DFT results

CdGa6GeAs8 (F-43m) was studied in r2SCAN+rVV10, where its total magnetic moment per formula unit equals 0.00 μB.
MoOsB2C (P63mc) was studied in PBE, where its total spin moment equals 0.00 μB per formula unit.
Ti6Ge2Si (P-62m) was studied in r2SCAN, where its total spin moment equals 0.00 μB/formula unit.
Within PBE, Cu5Ni (P-6m2) is found to have a total magnetic moment of 0.13 μB per formula unit.
Within PBEsol, CsVSb (P4/nmm) is found to have a total magnetic moment per formula unit of 0.00 μB.
Within r2SCAN, Sc2CoIn (Fm-3m) is found to have a total magnetic moment of 0.00 μB per formula unit.
Fe2PtNi (P2/m) was studied in r2SCAN (remark: another spin order may be lower), where its net magnetic moment equals 7.02 μB per formula unit.
rhombohedral BaCN2 was studied in r2SCAN, where its total spin moment equals 0.00 μB/formula unit.
Within r2SCAN, La2ReC (P4/mbm) is found to have a net magnetic moment of 0.00 μB per formula unit.
Ag2Ni2O3 (P212121) was studied in PBE+U, where its total magnetic moment equals 0.00 μB per formula unit.
8H-BaMnO3 (P63/mmc) was studied in r2SCAN+U, where its magnetic moment equals 0.00 μB/formula unit.
Ta2Fe3Al (P4/mmm) was studied in optB88-vdW (remark: another spin order may be lower), where its net moment per formula unit equals 0.97 μB.
Within PBE, MgZnSb (Pnma) is found to have a net magnetic moment of 0.00 μB per formula unit.
ScTiCN (R3m) was studied in r2SCAN, where its total spin moment equals 0.00 μB/formula unit.
RbLiIrCl6 (P312) was studied in r2SCAN, where its magnetic moment per formula unit equals 1.00 μB.
Within r2SCAN, Y9Hf2N13 (P4/mmm) is found to have a total magnetic moment per formula unit of 0.00 μB.